Simulation summary

Nb2Co [I4/mcm] by HSE12 → unit cell volume (Z = 4) 181.7 Å³, volume per atom 15.14 Å³
InGa₃PSb₃ [#38] by PET-MAD-S 1.6 (machine-learned potential) → volume of the conventional unit cell 451.5 Å³, number of formula units Z 2
SrSmInS₄ [#62] by r²SCAN+rVV10 → cell volume 653.5 Å³, number of atoms in the cell 28
Ag2Fe2TeS3 [C2] by GGA-PBEsol (remark: not the ground state; doubtful) → unit cell volume 301.2 Å³, number of atoms in the cell 16
Ti2MoZn [Fm-3m] by r2SCAN meta-GGA → unit cell volume (Z = 4) 247.7 Å³
Ca2Y2Sc2ZrTiO12 [Pc] by r2SCAN meta-GGA → unit cell volume 486.0 Å³, number of atoms in the cell 40
BiSc(PO₄)₂ [#119] by HSE06 hybrid DFT → volume of the conventional unit cell (Z = 2) 284.6 Å³
MgAu7Al2 [I4/mmm] by r2SCAN meta-GGA → volume of the unit cell (Z = 2) 358.4 Å³
YbNi₄Au [#216] by r2SCAN meta-GGA (remark: doubtful) → unit cell volume 321.5 Å³, number of atoms in the cell 24
VMg₃Se₄ [#215] by r2SCAN meta-GGA → cell volume (Z = 1) 226.5 Å³
Mn₂CoCuSb₂ [#160] by GGA-PBE → unit-cell volume (hexagonal axes) 315.7 Å³, number of formula units Z 3, volume per atom 17.54 Å³
Cs₂CaCl₄ [#139] by PET-OMAD-S (machine-learned potential) → volume of the conventional unit cell (14 atoms) 481.5 Å³
GeC [#156] by DFT-LDA → unit cell volume (Z = 5) 114.3 Å³, volume per atom 11.43 Å³
LiBa2AgP2 [P-6m2] by OFR2 → unit-cell volume 150.2 Å³, number of formula units Z 1, volume per atom 25.04 Å³
PbCuAsS₃ [#31] by HSE06+D3 → volume of the unit cell (24 atoms) 514.1 Å³, volume per atom 21.42 Å³
Mg₆Cu₂In [#71] by r2SCAN meta-GGA → volume of the unit cell 709.9 Å³, number of atoms in the cell 36
LiZnH3 [R-3c] by r2SCAN meta-GGA → volume of the unit cell (hexagonal axes, 30 atoms) 288.8 Å³
La₂Pt₆SiB [#107] by r2SCAN meta-GGA → unit cell volume 357.0 Å³, number of atoms in the cell 20
Ta₂CrFe [#225] by DFT-LDA → unit-cell volume 219.0 Å³, number of atoms in the cell 16
LaPbSbO₆ [#149] by SCAN → unit cell volume (9 atoms) 133.7 Å³
Fe₅Co₂PtNi₂ [#123] by PET-OMat-S (machine-learned potential) → conventional cell volume (10 atoms) 119.9 Å³
Mg₂Cd₂S₃Te [#160] by r2SCAN meta-GGA → volume of the unit cell (hexagonal axes) 636.9 Å³, number of atoms in the cell 24, volume per atom 26.54 Å³
CdHg₃S₂Te₂ [#160] by DFT-LDA → conventional cell volume (hexagonal axes) 694.1 Å³, number of formula units Z 3
LiSrBi [#129] by HSE06 hybrid DFT → unit cell volume (Z = 2) 175.6 Å³